First-principles data

crystal	space group	functional	result
Ca2Mn2C2N	C2/m	r²SCAN	quadrupole coupling size (N) 0.491 MHz; highest NQR line (N) 0.454 MHz
LaScTaIr2	I-4m2	r²SCAN	quadrupole coupling size (Sc) 25.9 MHz; highest NQR line (Sc) 5.55 MHz; field gradient Vzz (Ta) 16.7 ×10²¹ V/m²; field gradient's asymmetry (Ta) 0.00; quadrupole coupling size (Ta) 1284 MHz; highest NQR line (Ta) 275 MHz
MgZr2TaN4	P2/m	r²SCAN	quadrupole coupling size (Ta) 533 MHz; highest NQR line (Ta) 114 MHz
Zr3Nb2Ge3	P63/mcm	r²SCAN	quadrupole coupling size (Nb) 34.0 MHz; highest NQR line (Nb) 5.67 MHz; field gradient Vzz (Ge) 6.36 ×10²¹ V/m²; field gradient's asymmetry (Ge) 0.34; quadrupole coupling size (Ge) 30.1 MHz; highest NQR line (Ge) 4.98 MHz